Calculated properties

- TlScSe2 in R-3m: r2SCAN meta-GGA unit-cell volume (hexagonal axes) 314.6 Å³, number of formula units Z 3
- cubic cesium potassium dysprosium chloride Cs2KDyCl6 in Fm-3m: r2SCAN+rVV10 unit-cell volume (40 atoms) 1356 Å³, volume per atom 33.89 Å³
- orthorhombic intermetallic KAgCd in Imm2: r2SCAN meta-GGA unit-cell volume 342.4 Å³, number of formula units Z 4
- trigonal titanium chromium carbide Ti2CrC3 in P-3m1: r2SCAN meta-GGA unit-cell volume (Z = 1) 57.78 Å³
- monoclinic SnHfGe2O8 in Cm: DFT (PBE) unit-cell volume 301.0 Å³, number of atoms in the cell 24
- tetragonal intermetallic Ca2Cu in I4/mmm: DFT-LDA unit-cell volume 153.1 Å³, number of atoms in the cell 6, volume per atom 25.52 Å³
- monoclinic lithium ytterbium tungsten oxide LiYbW2O8 in P2/c: HSE06 hybrid DFT unit-cell volume 289.4 Å³, number of formula units Z 2, volume per atom 12.06 Å³
- Bi2ZrSnS6 in Cm: r2SCAN+rVV10 unit-cell volume (40 atoms) 1035 Å³, volume per atom 25.88 Å³
- tetragonal intermetallic RhCu3 in I4/mmm: r2SCAN meta-GGA unit-cell volume (Z = 2) 97.20 Å³, volume per atom 12.15 Å³
- monoclinic gold chloride AuCl3 in P2_1/c: PET-MAD (a learned potential that was trained on r2SCAN), at its own relaxed structure and not DFT's unit-cell volume (16 atoms) 435.7 Å³, volume per atom 27.23 Å³
- cubic lithium tin selenide LiSn4Se8 in F-43m: r2SCAN meta-GGA unit-cell volume (52 atoms) 1365 Å³, volume per atom 26.25 Å³
- L11 PdAg in R-3m: r2SCAN meta-GGA unit-cell volume (hexagonal axes) 95.65 Å³, number of atoms in the cell 6
- tetragonal lead cadmium tin telluride Pb2CdSnTe4 in P4mm: vdW-DF3-opt2 unit-cell volume (8 atoms) 257.6 Å³
- monoclinic calcium lutetium ruthenium oxide Ca2LuRuO6 in C2/m: DFT (PBEsol) unit-cell volume (Z = 2) 249.5 Å³, volume per atom 12.47 Å³
- Mg3MnTe4 in P-4m2: r2SCAN+rVV10 unit-cell volume (8 atoms) 262.2 Å³
- monoclinic CdAg2SiS2Se2 in C2: r2SCAN meta-GGA unit-cell volume (Z = 2) 381.3 Å³, volume per atom 23.83 Å³